Simulation summary

Compound & Symmetry & Theory & Barrier to sliding [meV/Å²] & Barrier to sliding, at the harder gap if there are two [meV/Å²] \\
\hline
Ba$_{2}$N & P$\bar{3}$m1 & r2SCAN+rVV10 & 0.15 & 0.15 \\